Simulation summary

When Li8PbO6 (octalithium plumbate) in R-3 is calculated with DFT (r2SCAN), the ε∞ is 3.40, the ionic contribution to the dielectric constant is 8.63, the real part of the refractive index is 1.84, the birefringence is 0.043, the sub-bandgap reflectance is 0.088 and the high-frequency polarizability α∞ is 14.6 Å³ per formula unit. We ran DFT (r2SCAN) on Co2 Sc1 Zr6 in Immm and found that its mean atoms-in-molecules (AIM) basin volume for Sc is 14.8 Å³, its mean atoms-in-molecules (AIM) basin volume for Zr is 21.3 Å³ and its mean atoms-in-molecules (AIM) basin volume for Co is 20.2 Å³. When Ca1 Pd6 Sn4 in P-6m2 is calculated with DFT (r2SCAN), the interband contribution to ε2 at 3 eV is 10 and the interband contribution to ε2 at 5 eV is 6.5. When C1 Ge1 La1 Ru2 in Cmcm is calculated with DFT (r2SCAN), the modulus of rigidity (G) is 66.2 GPa, the elastic modulus (E) is 175 GPa, the Poisson's ratio ν is 0.32, the density ρ is 8.50 g/cc, the bulk modulus under hydrostatic loading is 163 GPa and the universal anisotropy factor AU is 0.49. We ran r2SCAN+rVV10 on Ba2 Na3 Se6 U1 in C2/m and found that its normalized first moment of the occupied Se 4p projected density of states about the VBM is -1.28 eV. We ran r2SCAN+rVV10 on hexagonal InN(0001)A grown on rhombohedral RbSmS2(0001) and found that its work of separation per unit area is 0.39 J/m2, its shortest nearest-neighbour distance across the interface is 2.76 Å and its interface dipole Δ is 2.34 eV. We ran r2SCAN+rVV10 shifted to the HSE06 gap on At1 O2 Ra1 Sb1 in Cmcm and found that its refractive index at 589 nm for light polarized along a is 2.20, its n (E ∥ b, λ = 589 nm) is 2.17 and its c-axis refractive index at 589 nm is 2.25. We ran PET-OMat-S (machine-learned potential) on B4 Co3 Ir3 Sc2 in P6/mmm (1 + 1 superlattice) and found that its ΔEf is -0.53 eV/atom. We ran DFT (r2SCAN) on Ni3 Pt4 Ti1 in I4/mmm and found that its ρλ along the worst axis is 18.4 ×10⁻¹⁶ Ω m² and its degree of spin polarization of the current is 3 %. We ran DFT (r2SCAN) on the 119Sn Mössbauer spectrum of Ag2 Ga2 Sn1 in C2/m and found that its δIS (Sn, rel. to CaSnO3 or SnO2) is 2.48 mm/s, its Sn quadrupole splitting is 1.53 mm/s, its electric field gradient Vzz at Sn is -18.2 ×10²¹ V/m² and its asymmetry parameter η of the Sn EFG tensor is 0.30. We ran r2SCAN+rVV10 on amorphous Al0.3Mg0.28Si0.27Zr0.15O0.628N0.628 (remark: a learned potential made the glass; this method failed its lab check; its conductivities tend to be low) and found that its κAF(300 K) is 1.13 W/(m·K) and its thermal diffusivity coefficient at 300 K is 0.496 mm²/s. We ran DFT (r2SCAN) on Ni4 Ti3 Zn1 in R-3m and found that its K0 is 171 GPa. When Bi2 Sb4 Se1 Te8 in Cm (+3.6% biaxial strain in the (001) plane) is calculated with TPSSh, the calculated band gap is 0.39 eV. We ran DFT (r2SCAN) on Au1 Ga4 Pt1 Sc2 in Amm2 and found that its smallest gallium–gallium separation d_min is 2.54 Å, its shortest Pt–Ga bond length is 2.56 Å, its shortest Au–Ga bond length is 2.60 Å, its shortest Sc–Pt bond length is 2.82 Å and its shortest Sc–Au bond length is 2.85 Å. When Ru1 Sb1 Y1 in Pnma is calculated with DFT (r2SCAN), the number of electrons in occupied 5p states per Sb atom is 3.4 and the occupied Sb 5p band centre relative to EF is -3.85 eV. We ran DFT (r2SCAN) on NiRuS4 in P21/c and found that its bulk-to-shear modulus ratio is 1.35, its longitudinal wave velocity is 7.00 km/s, its shear-wave speed cs is 4.27 km/s, its mean acoustic wave velocity is 4.71 km/s, its θ_Debye is 568 K and its κL,min is 1.4 W/(m·K). We ran r2SCAN+rVV10 on Cu3 S8 Ta2 Tl3 in C2 and found that its energy offset between the first and second valence bands is 0.07 eV. When Al11 Cu9 Ni4 in Cmmm is calculated with DFT (r2SCAN), the interband contribution to ε2 at 0.5 eV is 83, the interband contribution to ε2 at 0.75 eV is 47, the interband contribution to ε2 at 1 eV is 34, the interband contribution to ε2 at 1.25 eV is 28, the interband contribution to ε2 at 1.5 eV is 29 and the interband contribution to ε2 at 2 eV is 33. We ran rigid-ion Morse (force field) on lithium niobate-type zinc metagermanate (at 3 GPa) and found that its volume per atom is 9.3 Å^3/atom. We ran PET-OMat-S (machine-learned potential) on Al2 In1 N4 Sc1 in C2/m (at 6 GPa) and found that its average κL at 300 K is 14.09 W/(m·K) and its average lattice thermal conductivity of the isotopically pure crystal at 300 K is 14.10 W/(m·K). When Nb3 S6 W1 in P6322 is calculated with DFT (r2SCAN), the modulus of rigidity (G) is 81.9 GPa, the elastic modulus (E) is 199 GPa, the Poisson's ratio ν is 0.22, the density ρ is 6.12 g/cc, the bulk modulus under hydrostatic loading is 118 GPa and the universal anisotropy factor AU is 0.07. We ran r2SCAN-L on Ge1 Nb2 Ni2 Si1 in P4mm and found that its volume per atom is 14.0 Å^3/atom. We ran DFT (r2SCAN) on La6NO5 in C2/m and found that its volume per atom is 17.3 Å^3/atom. We ran DFT (r2SCAN) on RuRh3Zn2 in P4/mmm and found that its ΔEf is -0.23 eV/atom. We ran DFT (r2SCAN) on LaNiPdGe2 in P4/nmm and found that its stiffness coefficient c11 is 193 GPa, its stiffness coefficient c12 is 60.5 GPa, its stiffness coefficient c13 is 98.4 GPa, its stiffness coefficient c33 is 182 GPa, its stiffness coefficient c44 is 69.1 GPa and its stiffness coefficient c66 is 33.6 GPa. When double perovskite Ca2InOsO6 is calculated with DFT (r2SCAN), the modulus of rigidity (G) is 75.0 GPa, the elastic modulus (E) is 196 GPa, the Poisson's ratio ν is 0.30, the density ρ is 6.53 g/cc, the bulk modulus under hydrostatic loading is 166 GPa and the universal anisotropy factor AU is 0.11. We ran DFT (r2SCAN) on Cd3 Cr8 Ni1 S16 in Cc and found that its largest local moment is 2.80 μ_B and its magnetic polarization J is 0.49 T. We ran hybrid DFT (HSE06) on Br5 Cs4 Tl1 in I4 and found that its calculated Eg (direct) is 4.77 eV, its bandgap calculated with spin–orbit coupling (SOC) is 4.37 eV and its calculated smallest direct gap including spin–orbit coupling (SOC) is 4.37 eV. When the (100) surface of SrS2 (strontium disulfide) in I4/mcm (terminated by half a plane of Sr, with S beneath) is calculated with DFT (r2SCAN), the E_surf is 0.63 J/m2. When B5 Ir11 Mg6 in Pmm2 is calculated with DFT (r2SCAN), the shortest Ir–B bond length is 2.12 Å, the smallest magnesium–magnesium separation d_min is 2.65 Å and the shortest Mg–Ir bond length is 2.66 Å. When Hf2 Rh1 Zr1 in P4/mmm is calculated with DFT (r2SCAN), the interband contribution to ε2 at 0.5 eV is 78, the interband contribution to ε2 at 0.75 eV is 56, the interband contribution to ε2 at 1 eV is 40, the interband contribution to ε2 at 1.25 eV is 28, the interband contribution to ε2 at 1.5 eV is 28 and the interband contribution to ε2 at 2 eV is 23. We ran DFT (r2SCAN) on Ga7 Mg3 Pd2 in R-3m and found that its absorption cross section per unit volume of a small sphere in water from 400 to 700 nm is 11 μm²/μm³ and its absorption cross section per unit volume of a small sphere in water from 700 to 1350 nm is 2.4 μm²/μm³.